First-principles data

At the DFT (PBE) level, hexagonal Sn2KAsBr2 (space group P-6m2) shows a volume of the conventional unit cell (6 atoms) of 195.0 Å³.
According to DFT (PBE), awaruite (FeNi3) has a volume of the conventional unit cell (Z = 1) of 45.12 Å³.
According to r2SCANh, tetragonal Ga2CuPN4 (space group I-4) has a volume of the conventional unit cell (16 atoms) of 165.1 Å³ and a volume per atom of 10.32 Å³.
At the DFT (PBEsol) level, NbMo2ZnN (space group P4/nmm) shows a volume of the conventional unit cell (10 atoms) of 132.4 Å³.
According to DFT (PBE), orthorhombic CoVZr (space group Amm2) has a volume of the conventional unit cell of 362.6 Å³, a number of atoms in the cell of 24 and a volume per atom of 15.11 Å³.
According to DFT (PBEsol), orthorhombic AlInSbBi (space group Pmm2) has a volume of the conventional unit cell of 133.1 Å³ and a number of formula units Z of 1.
At the PET-OMat-S (machine-learned potential) level, hexagonal Al3AuZr3Si2 (space group P-62m) shows a volume of the conventional unit cell (9 atoms) of 157.8 Å³ and a volume per atom of 17.53 Å³.
At the HSE06 hybrid DFT level, monoclinic Bi2Mn2Ba (space group P21/m) (remark: not the ground state; doubtful: it relaxed to a cell whose proportions differ from the given one's by over 8%) shows a volume of the conventional unit cell of 318.9 Å³ and a number of formula units Z of 2.
According to revPBE, hexagonal AlNiY (space group P-62m) has a volume of the conventional unit cell (Z = 3) of 168.0 Å³.
At the DFT (PBEsol) level, orthorhombic Ru3NbTa (space group Cmcm) shows a volume of the conventional unit cell of 306.7 Å³ and a number of formula units Z of 4.
According to DFT (PBEsol), orthorhombic Zr2HfPb3O9 (space group Cmmm) has a volume of the conventional unit cell of 423.8 Å³, a number of formula units Z of 2 and a volume per atom of 14.13 Å³.
According to vdW-DF2, cubic silver phosphate (space group P-43n) has a volume of the conventional unit cell (Z = 2) of 241.6 Å³ and a volume per atom of 15.10 Å³.
According to DFT (PBE), orthorhombic MnCoLiO4 (space group Imma) has a volume of the conventional unit cell of 265.4 Å³ and a number of formula units Z of 4.
According to DFT (PBEsol), orthorhombic Ni4Pd2RuFeB4 (space group Amm2) has a volume of the conventional unit cell of 231.7 Å³ and a number of atoms in the cell of 24.
According to PET-OMat-S+D3(BJ) (machine-learned potential), rutile-type zirconia has a volume of the conventional unit cell of 77.34 Å³, a number of formula units Z of 2 and a volume per atom of 12.89 Å³.
According to DFT (PBEsol), hexagonal V2CO (space group P-6m2) has a volume of the conventional unit cell (4 atoms) of 35.03 Å³.
According to r2SCAN meta-GGA, orthorhombic AuMg2Ba (space group Cmcm) has a volume of the conventional unit cell of 455.8 Å³ and a number of atoms in the cell of 16.
At the r2SCAN+U level, monoclinic Ni4Ca5NaO12 (space group C2) shows a volume of the conventional unit cell of 490.6 Å³ and a number of formula units Z of 2.
At the r2SCAN meta-GGA level, orthorhombic AlIn3N2Sb2 (space group Pmm2) shows a volume of the conventional unit cell of 178.6 Å³ and a number of formula units Z of 1.
According to HSE06 hybrid DFT, rhombohedral WYN3 (space group R3c) has a volume of the conventional unit cell (hexagonal axes) of 363.8 Å³ and a number of formula units Z of 6.
At the r2SCAN meta-GGA level, orthorhombic Th16As2O29 (space group Fmm2) shows a volume of the conventional unit cell of 3023 Å³, a number of atoms in the cell of 188 and a volume per atom of 16.08 Å³.
According to DFT (PBEsol), hexagonal CuCo (space group P-6m2) has a volume of the conventional unit cell (Z = 1) of 22.02 Å³ and a volume per atom of 11.01 Å³.
According to r2SCAN meta-GGA, BaAg6O8Cl (space group Fm-3m) has a volume of the conventional unit cell (Z = 4) of 1016 Å³.
According to DFT-LDA, monoclinic Sn2Pb2Se2TeS (space group Cm) has a volume of the conventional unit cell of 429.2 Å³, a number of formula units Z of 2 and a volume per atom of 26.83 Å³.